[r2SCAN+rVV10] C12H32CuF2N4O4 in P-1: C 2p electron count per atom (filled states) = 2.8, normalized first moment of the occupied C 2p projected density of states about the VBM = -5.87 eV, O 2p electron count per atom (filled states) = 4.9, normalized first moment of the occupied O 2p projected density of states about the VBM = -4.71 eV, F 2p electron count per atom (filled states) = 5.7, normalized first moment of the occupied F 2p projected density of states about the VBM = -3.50 eV
[DFT-r2SCAN] La3HfN4 in Pmn21: N 2p electron count per atom (filled states) = 4.0, occupied N 2p band center relative to the Fermi level = -3.68 eV
[DFT-r2SCAN] Sr2Au4Zn3Sn in P-4m2: Au 5d electron count per atom (filled states) = 9.8, occupied Au 5d band center relative to the Fermi level = -4.87 eV, Zn 3d electron count per atom (filled states) = 10, occupied Zn 3d band center relative to the Fermi level = -7.53 eV, Sn 5s electron count per atom (filled states) = 1.7, occupied Sn 5s band center relative to the Fermi level = -7.50 eV
[DFT-r2SCAN] SrAg6Si2 in P4/mmm: Ag 4d electron count per atom (filled states) = 9.8, occupied Ag 4d band center relative to the Fermi level = -5.02 eV, Si 3p electron count per atom (filled states) = 3.5, occupied Si 3p band center relative to the Fermi level = -3.04 eV
[DFT-r2SCAN] AuSbF6 in P-1: F 2p electron count per atom (filled states) = 5.6, normalized first moment of the occupied F 2p projected density of states about the VBM = -4.56 eV
[r2SCAN+U] Na3UF8 in I4/mmm: U 6d electron count per atom (filled states) = 1.3, normalized first moment of the occupied U 6d projected density of states about the VBM = -4.78 eV, U 5f electron count per atom (filled states) = 2.3, normalized first moment of the occupied U 5f projected density of states about the VBM = -2.33 eV, F 2p electron count per atom (filled states) = 5.5, normalized first moment of the occupied F 2p projected density of states about the VBM = -3.46 eV
[DFT-r2SCAN] α-Pb3V2O8: O 2p electron count per atom (filled states) = 4.8, normalized first moment of the occupied O 2p projected density of states about the VBM = -2.29 eV
[DFT-r2SCAN] Ti2Mn2RhIrAl2 in P-4m2: Ti 3d electron count per atom (filled states) = 2.9, occupied Ti 3d band center relative to the Fermi level = -2.62 eV, Mn 3d electron count per atom (filled states) = 5.9, occupied Mn 3d band center relative to the Fermi level = -2.29 eV, Rh 4d electron count per atom (filled states) = 8.4, occupied Rh 4d band center relative to the Fermi level = -3.45 eV